Calculations on YZrNi2Si2 (P63/mmc) with the RPA on formation and cohesion (on r2SCAN's orbitals) (remark: from hcp Zr) yield a compound formation energy from RPA total energies of -0.80 eV atom⁻¹.